La2PdGa3 in Fmmm by r²SCAN => Ga 4s orbital occupancy per atom 1.1, Ga 4s-band center vs. EF (occupied states) -6.31 eV, Ga 4p orbital occupancy per atom 2.2, Ga 4p-band center vs. EF (occupied states) -2.03 eV
SrAg4Sn in F-43m by r²SCAN => Ag 4d orbital occupancy per atom 9.9, barycentre of the filled part of the Ag 4d band referenced to the valence band edge Ev -4.79 eV, Sn 5s orbital occupancy per atom 1.7, barycentre of the filled part of the Sn 5s band referenced to the valence band edge Ev -6.96 eV, Sn 5p orbital occupancy per atom 3.5, barycentre of the filled part of the Sn 5p band referenced to the valence band edge Ev -2.03 eV
BaCdOTe in P63mc by r²SCAN+rVV10 => Ba 5p orbital occupancy per atom 5.9, barycentre of the filled part of the Ba 5p band referenced to the valence band edge Ev -11.73 eV, Cd 4d orbital occupancy per atom 9.9, barycentre of the filled part of the Cd 4d band referenced to the valence band edge Ev -7.95 eV, O 2p orbital occupancy per atom 5.4, barycentre of the filled part of the O 2p band referenced to the valence band edge Ev -1.61 eV
C4H12AgCsN2O8S4 in C2/c by r²SCAN+rVV10 => S 3p orbital occupancy per atom 1.5, barycentre of the filled part of the S 3p band referenced to the valence band edge Ev -7.05 eV
KNaSe3 in Cmc21 by r²SCAN+rVV10 => K 3p orbital occupancy per atom 6.0, barycentre of the filled part of the K 3p band referenced to the valence band edge Ev -13.51 eV, Se 4p orbital occupancy per atom 4.5, barycentre of the filled part of the Se 4p band referenced to the valence band edge Ev -2.34 eV
Ag2SnSb in C2/m by r²SCAN => Ag 4d orbital occupancy per atom 9.8, Ag 4d-band center vs. EF (occupied states) -5.07 eV, Sn 5s orbital occupancy per atom 1.7, Sn 5s-band center vs. EF (occupied states) -6.87 eV, Sn 5p orbital occupancy per atom 2.6, Sn 5p-band center vs. EF (occupied states) -3.37 eV
C12H12Cl3FN4O3S in P1 by r²SCAN+rVV10 => C 2p orbital occupancy per atom 2.6, barycentre of the filled part of the C 2p band referenced to the valence band edge Ev -5.29 eV, H 1s orbital occupancy per atom 0.6, barycentre of the filled part of the H 1s band referenced to the valence band edge Ev -6.32 eV, O 2p orbital occupancy per atom 4.9, barycentre of the filled part of the O 2p band referenced to the valence band edge Ev -2.84 eV
La5ZnSe4 in I4/m by r²SCAN+rVV10 => La 5d orbital occupancy per atom 2.2, La 5d-band center vs. EF (occupied states) -2.53 eV, La 4f orbital occupancy per atom 0.2, La 4f-band center vs. EF (occupied states) -2.30 eV, Zn 3d orbital occupancy per atom 9.9, Zn 3d-band center vs. EF (occupied states) -7.06 eV
SrCu2GeS4 in C2 by r²SCAN => Cu 3d orbital occupancy per atom 9.8, barycentre of the filled part of the Cu 3d band referenced to the valence band edge Ev -2.01 eV, Ge 4s orbital occupancy per atom 1.2, barycentre of the filled part of the Ge 4s band referenced to the valence band edge Ev -10.99 eV, Ge 4p orbital occupancy per atom 2.2, S 3p orbital occupancy per atom 4.9
Rb2AgCrSe4 in Fddd by r²SCAN+rVV10 => Se 4p orbital occupancy per atom 4.7, Se 4p-band center vs. EF (occupied states) -2.30 eV
CaIr2GeSi in I4mm by r²SCAN => Si 3p orbital occupancy per atom 3.0, Si 3p-band center vs. EF (occupied states) -4.43 eV
HfNiCuIn in F-43m by r²SCAN => In 5s orbital occupancy per atom 1.1, In 5s-band center vs. EF (occupied states) -6.85 eV, In 5p orbital occupancy per atom 2.7, In 5p-band center vs. EF (occupied states) -3.31 eV
CeYZn2As2O2 in P4mm by r²SCAN => O 2p orbital occupancy per atom 4.8
Y2Zn2Al in Immm by r²SCAN => Y 4d orbital occupancy per atom 2.3, Y 4d-band center vs. EF (occupied states) -1.63 eV, Zn 3d orbital occupancy per atom 9.9, Zn 3d-band center vs. EF (occupied states) -7.39 eV, Al 3p orbital occupancy per atom 3.1, Al 3p-band center vs. EF (occupied states) -2.29 eV
FeIr5 in P4/mmm by r²SCAN => Fe 3d orbital occupancy per atom 6.5, Fe 3d-band center vs. EF (occupied states) -3.62 eV, Ir 5d orbital occupancy per atom 7.9, Ir 5d-band center vs. EF (occupied states) -3.90 eV
Sc4MgCu in P4/mmm by r²SCAN => Sc 3d orbital occupancy per atom 1.9, Sc 3d-band center vs. EF (occupied states) -1.05 eV, Cu 3d orbital occupancy per atom 9.7, Cu 3d-band center vs. EF (occupied states) -3.32 eV